Calculated properties

[r2SCAN + SOC] Sr₄SbNTe in No. 63, positive charge carriers (holes) (remark: The undoped crystal's own electrons and holes change the coefficient by 10 μV/K or more up to 10¹⁹ per cm³ at 900 K, and the second set's often at heavier doping and lower temperature too. Those values hang on the gap, and on giving electrons and holes the same relaxation time. r2SCAN usually makes a gap too narrow. HSE06 gives these bands a gap of 1.09 eV): thermopower at 900 K for a doping level of 1e+18 cm⁻³ = 195 uV/K, thermopower at 900 K for a doping level of 1e+19 cm⁻³ = 442 uV/K, thermopower at 900 K for a doping level of 1e+20 cm⁻³ = 264 uV/K, thermopower at 900 K for a doping level of 1e+21 cm⁻³ = 107 uV/K
[DFT-HSE06] DyAsO4 in I41/amd, holes: thermopower at 900 K for a doping level of 1e+18 cm⁻³ = 875 uV/K, thermopower at 900 K for a doping level of 1e+19 cm⁻³ = 676 uV/K, thermopower at 900 K for a doping level of 1e+20 cm⁻³ = 478 uV/K, thermopower at 900 K for a doping level of 1e+21 cm⁻³ = 280 uV/K
[r2SCAN + SOC] GaRhS₃ in No. 62, positive charge carriers (holes): thermopower at 900 K for a doping level of 1e+18 cm⁻³ = 784 uV/K, thermopower at 900 K for a doping level of 1e+19 cm⁻³ = 587 uV/K, thermopower at 900 K for a doping level of 1e+20 cm⁻³ = 389 uV/K, thermopower at 900 K for a doping level of 1e+21 cm⁻³ = 199 uV/K
[r2SCAN + SOC] Na₂Sn(C₂O₄)₂ in No. 15, positive charge carriers (holes): thermopower at 900 K for a doping level of 1e+18 cm⁻³ = 788 uV/K, thermopower at 900 K for a doping level of 1e+19 cm⁻³ = 589 uV/K, thermopower at 900 K for a doping level of 1e+20 cm⁻³ = 390 uV/K, thermopower at 900 K for a doping level of 1e+21 cm⁻³ = 186 uV/K
[HSE06 + SOC] CdZnTeSe in Cc, electrons: thermopower at 900 K for a doping level of 1e+18 cm⁻³ = -365 uV/K, thermopower at 900 K for a doping level of 1e+19 cm⁻³ = -181 uV/K, thermopower at 900 K for a doping level of 1e+20 cm⁻³ = -61 uV/K
[r2SCAN + SOC] LaGaOSe₂ in No. 29, free carriers (electrons): thermopower at 900 K for a doping level of 1e+18 cm⁻³ = -660 uV/K, thermopower at 900 K for a doping level of 1e+19 cm⁻³ = -462 uV/K, thermopower at 900 K for a doping level of 1e+20 cm⁻³ = -267 uV/K, thermopower at 900 K for a doping level of 1e+21 cm⁻³ = -105 uV/K
[r2SCAN + SOC] Cs₂LiAsO₄ in No. 36, free carriers (electrons): thermopower at 900 K for a doping level of 1e+18 cm⁻³ = -533 uV/K, thermopower at 900 K for a doping level of 1e+19 cm⁻³ = -337 uV/K, thermopower at 900 K for a doping level of 1e+20 cm⁻³ = -155 uV/K
[HSE06 + SOC] BaSrMgP₂ in No. 36, free carriers (electrons): thermopower at 900 K for a doping level of 1e+18 cm⁻³ = -550 uV/K, thermopower at 900 K for a doping level of 1e+19 cm⁻³ = -353 uV/K, thermopower at 900 K for a doping level of 1e+20 cm⁻³ = -174 uV/K, thermopower at 900 K for a doping level of 1e+21 cm⁻³ = -85 uV/K
[HSE06 + SOC] CdZnSeS in No. 160, free carriers (electrons): thermopower at 900 K for a doping level of 1e+18 cm⁻³ = -403 uV/K, thermopower at 900 K for a doping level of 1e+19 cm⁻³ = -214 uV/K, thermopower at 900 K for a doping level of 1e+20 cm⁻³ = -76 uV/K
[r2SCAN + SOC] CaIn₂O₄ in No. 62, free carriers (electrons): thermopower at 900 K for a doping level of 1e+18 cm⁻³ = -476 uV/K, thermopower at 900 K for a doping level of 1e+19 cm⁻³ = -281 uV/K, thermopower at 900 K for a doping level of 1e+20 cm⁻³ = -113 uV/K
[HSE06 + SOC] cubic LaH₃, free carriers (electrons): thermopower at 900 K for a doping level of 1e+18 cm⁻³ = -11 uV/K, thermopower at 900 K for a doping level of 1e+19 cm⁻³ = -72 uV/K, thermopower at 900 K for a doping level of 1e+20 cm⁻³ = -308 uV/K, thermopower at 900 K for a doping level of 1e+21 cm⁻³ = -194 uV/K
[r2SCAN + SOC] Sr3P14 in P21/c, holes: thermopower at 900 K for a doping level of 1e+18 cm⁻³ = 793 uV/K, thermopower at 900 K for a doping level of 1e+19 cm⁻³ = 595 uV/K, thermopower at 900 K for a doping level of 1e+20 cm⁻³ = 397 uV/K, thermopower at 900 K for a doping level of 1e+21 cm⁻³ = 200 uV/K